DFT-PBEsol gives B2 Co1 Mo2 (Immm) (+1% equibiaxial strain in (001), other strain components zero) a min. optical phonon freq. at Γ (imag. as negative) of 214.6 cm-1.